Computed values

With DFT-HSE06, we obtain for Y3Sc3AsTe5 [Cm] a unit cell volume of 636.9 Å³ and a number of formula units Z of 2.

With PBE+D3(BJ), we obtain for WMoTe4 [Cm] a unit-cell volume of 292.7 Å³ and a number of formula units Z of 2.

Calculations on orthorhombic TiNiSi [Pnma] with PET-OMat-S (machine-learned potential) yield a cell volume (12 atoms) of 158.2 Å³.

Calculations on GdBrCl [P-3m1] with r²SCAN+rVV10 yield a cell volume V of 166.7 Å³ and a number of formula units Z of 2.

With DFT-r2SCAN, we obtain for TiTaN3 [R3c] a conventional cell volume (hexagonal axes, Z = 6) of 330.3 Å³ and a volume per atom of 11.01 Å³.

Calculations on Al3PSb2 [P3m1] with PET-OMAD-S (machine-learned potential) yield a unit cell volume (6 atoms) of 155.9 Å³ and a volume per atom of 25.99 Å³.

With PET-OMat-S (machine-learned potential), we obtain for NbMo3 [Cmmm] a cell volume V of 130.9 Å³ and a number of formula units Z of 2.

Calculations on AgCdI3 [C2/m] with vdW-DF2 yield a unit cell volume (Z = 4) of 801.4 Å³ and a volume per atom of 40.07 Å³.